First-principles data

## NbFePt₃ (space group C2/c)
r2SCAN + SOC results
magnetic anisotropy constant: 0.26 MJ/m³
magnetic anisotropy energy: 0.12 meV per magnetic atom
magnetic anisotropy field: 1.3 T
magnetic hardness parameter: 1.17
bound on the energy product: 47 kJ/m³
spin magnetisation: 0.49 T

## antiperovskite Mg3NAs (space group Pm-3m)
DFT (PBEsol) results
volume: 14.9 Å³ per atom

## HfTa3Cr8 (space group P-4m2)
HSE06 hybrid DFT results
lowest optical phonon at the zone centre (negative if imaginary): 113.1 cm⁻¹

## Li2AgBi3Se6 (space group C2/m)
r2SCAN meta-GGA results
formation energy: -0.65 eV per atom